Computed values

VASP (PBEsol, Makov-Payne) run on 4-coordinated vacancy neighboring one dopant atom in Mg-doped polar HfO₂ for Δμ(O) = −3 eV finished: thermal trap depth of the first electron = 1.32 eV, optical trap depth of the first electron = 2.45 eV, effective correlation energy U = 0.242 eV